First-principles data

crystal, space group, functional, result
NbPdB, Cmcm, r2SCAN, states at the Fermi level per eV per atom of its element (Nb 4d) 0.85; states at the Fermi level per eV per atom of its element (Pd 4d) 0.28; states at the Fermi level per eV per atom of its element (B 2p) 0.081
Zr3NiIrAuAl3, P-6, r2SCAN, states at the Fermi level per eV per atom of its element (Zr 4d) 0.37; states at the Fermi level per eV per atom of its element (Ni 3d) 0.18; states at the Fermi level per eV per atom of its element (Ir 5d) 0.19; states at the Fermi level per eV per atom of its element (Au 5d) 0.072; states at the Fermi level per eV per atom of its element (Al 3p) 0.13
Sc3Co7Ni2, R-3m, r2SCAN, states at the Fermi level per eV per atom of its element (Sc 3d) 0.45; states at the Fermi level per eV per atom of its element (Co 3d) 0.99; states at the Fermi level per eV per atom of its element (Ni 3d) 0.68
Mg2Rh5Si3, Cmc21, r2SCAN, states at the Fermi level per eV per atom of its element (Rh 4d) 0.51; states at the Fermi level per eV per atom of its element (Si 3p) 0.30
Rh2FeGa, P4/mmm, r2SCAN, states at the Fermi level per eV per atom of its element (Rh 4d) 0.36; states at the Fermi level per eV per atom of its element (Fe 3d) 0.38; states at the Fermi level per eV per atom of its element (Ga 4s) 0.006; states at the Fermi level per eV per atom of its element (Ga 4p) 0.066
Fe2InO4, C2/m, r2SCAN+U, states at the Fermi level per eV per atom of its element (Fe 3d) 0.35; states at the Fermi level per eV per atom of its element (In 5s) 0.010; states at the Fermi level per eV per atom of its element (In 5p) 0.001; states at the Fermi level per eV per atom of its element (O 2p) 0.033
SrAgIn5, P4/mmm, r2SCAN, states at the Fermi level per eV per atom of its element (Sr 4d) 0.40; states at the Fermi level per eV per atom of its element (Ag 4d) 0.091; states at the Fermi level per eV per atom of its element (In 5s) 0.10; states at the Fermi level per eV per atom of its element (In 5p) 0.40
Cr5B6, Cmmm, r2SCAN, states at the Fermi level per eV per atom of its element (Cr 3d) 0.95; states at the Fermi level per eV per atom of its element (B 2p) 0.075
Pd4Pt3Au, C2/m, r2SCAN, states at the Fermi level per eV per atom of its element (Pd 4d) 1.36; states at the Fermi level per eV per atom of its element (Pt 5d) 1.59; states at the Fermi level per eV per atom of its element (Au 5d) 0.36
Ni8Pt3Ga, Cm, r2SCAN, states at the Fermi level per eV per atom of its element (Ni 3d) 0.94; states at the Fermi level per eV per atom of its element (Pt 5d) 0.43; states at the Fermi level per eV per atom of its element (Ga 4s) 0.058; states at the Fermi level per eV per atom of its element (Ga 4p) 0.18
ScFePd4Ga2, P4/mmm, r2SCAN, states at the Fermi level per eV per atom of its element (Sc 3d) 0.51; states at the Fermi level per eV per atom of its element (Fe 3d) 1.15; states at the Fermi level per eV per atom of its element (Pd 4d) 0.28; states at the Fermi level per eV per atom of its element (Ga 4s) 0.046; states at the Fermi level per eV per atom of its element (Ga 4p) 0.45
Ta4FeNi, P4/mcc, r2SCAN, states at the Fermi level per eV per atom of its element (Ta 5d) 0.79; states at the Fermi level per eV per atom of its element (Fe 3d) 0.66; states at the Fermi level per eV per atom of its element (Ni 3d) 0.28
ordered Zr0.5Ti1.5Se3, R-3, r2SCAN, states at the Fermi level per eV per atom of its element (Zr 4d) 0.44; states at the Fermi level per eV per atom of its element (Ti 3d) 1.08; states at the Fermi level per eV per atom of its element (Se 4p) 0.073
TiPdGe, Pnma, r2SCAN, states at the Fermi level per eV per atom of its element (Ti 3d) 0.25; states at the Fermi level per eV per atom of its element (Pd 4d) 0.046; states at the Fermi level per eV per atom of its element (Ge 4s) 0.001; states at the Fermi level per eV per atom of its element (Ge 4p) 0.036
YAg2Al5, Immm, r2SCAN, states at the Fermi level per eV per atom of its element (Y 4d) 0.49; states at the Fermi level per eV per atom of its element (Ag 4d) 0.043; states at the Fermi level per eV per atom of its element (Al 3p) 0.20
La2NiAu, Pmn21, r2SCAN, states at the Fermi level per eV per atom of its element (La 5d) 1.15; states at the Fermi level per eV per atom of its element (La 4f) 0.11; states at the Fermi level per eV per atom of its element (Ni 3d) 0.30; states at the Fermi level per eV per atom of its element (Au 5d) 0.057
La4As3S, Cmmm, r2SCAN+rVV10, states at the Fermi level per eV per atom of its element (La 5d) 0.38; states at the Fermi level per eV per atom of its element (La 4f) 0.055; states at the Fermi level per eV per atom of its element (As 4s) 0.001; states at the Fermi level per eV per atom of its element (As 4p) 0.064; states at the Fermi level per eV per atom of its element (S 3p) 0.035
manganese metal, Im-3m, r2SCAN, states at the Fermi level per eV per atom of its element (Mn 3d) 0.51
Pd2AuO4, I41/a, r2SCAN, states at the Fermi level per eV per atom of its element (Pd 4d) 0.32; states at the Fermi level per eV per atom of its element (Au 5d) 0.054; states at the Fermi level per eV per atom of its element (O 2p) 0.11
Hf2Ga, I4/mcm, r2SCAN, states at the Fermi level per eV per atom of its element (Hf 5d) 0.97; states at the Fermi level per eV per atom of its element (Ga 4s) 0.017; states at the Fermi level per eV per atom of its element (Ga 4p) 0.33
Sr2PtSn3, Cm, r2SCAN, states at the Fermi level per eV per atom of its element (Sr 4d) 0.23; states at the Fermi level per eV per atom of its element (Pt 5d) 0.16; states at the Fermi level per eV per atom of its element (Sn 5s) 0.046; states at the Fermi level per eV per atom of its element (Sn 5p) 0.29
Sr2PtAg2, Cmcm, r2SCAN, states at the Fermi level per eV per atom of its element (Sr 4d) 0.39; states at the Fermi level per eV per atom of its element (Pt 5d) 0.17; states at the Fermi level per eV per atom of its element (Ag 4d) 0.033
Hf2ZrNiPd3As4, Pm, r2SCAN, states at the Fermi level per eV per atom of its element (Hf 5d) 0.17; states at the Fermi level per eV per atom of its element (Zr 4d) 0.24; states at the Fermi level per eV per atom of its element (Ni 3d) 0.16; states at the Fermi level per eV per atom of its element (Pd 4d) 0.059; states at the Fermi level per eV per atom of its element (As 4s) 0.004; states at the Fermi level per eV per atom of its element (As 4p) 0.059
Y6Si2Bi, Immm, r2SCAN, states at the Fermi level per eV per atom of its element (Y 4d) 0.72; states at the Fermi level per eV per atom of its element (Si 3p) 0.11; states at the Fermi level per eV per atom of its element (Bi 6s) 0.009; states at the Fermi level per eV per atom of its element (Bi 6p) 0.076